First-principles data

1. AuN₂Ti₄Zn (space group P-6m2): r²SCAN E_form -1.18 eV/atom
2. S₄TiW (space group P-6m2): rev-vdW-DF2 E_form -1.13 eV/atom
3. GePtSb (space group Pbca): r²SCAN E_form -0.47 eV/atom
4. Ag₂BiCl₆Tl (space group R3): r²SCAN E_form -0.96 eV/atom
5. Gd2CoOsB4 (space group P21/m): r²SCAN E_form -0.49 eV/atom
6. Sr3TbRhO6 (space group R-3c): r²SCAN E_form -2.82 eV/atom
7. MgVRh2 (space group P4/mmm): r²SCAN E_form -0.49 eV/atom
8. BiIn₄P₂Sb (space group P-4m2): HSE06 E_form -0.17 eV/atom
9. AuPt₂ (space group I4/mmm): r²SCAN E_form 0.05 eV/atom
10. Ga2Al (space group P-3m1): r²SCAN E_form 0.11 eV/atom
11. Al₅As₆In₂Sb (space group R3m): r2SCAN+D3(BJ) E_form -0.45 eV/atom
12. Ce3Ni6Si2 (space group Im-3m): r²SCAN E_form -0.55 eV/atom
13. Cu₁₈Ga₈In₉O₃₆Tl (space group P-3m1): r²SCAN E_form -1.32 eV/atom
14. BClMg₂N₂ (space group C2/c): r²SCAN E_form -1.40 eV/atom
15. Sb2O5 (space group C2/c): r2SCAN+D4 E_form -1.47 eV/atom; vs lab value: formation enthalpy -229.6 kcal/mol (calorimetry)
16. Cr0.75Ta0.25B2 (space group P6/mmm), random alloy: r²SCAN E_form -0.42 eV/atom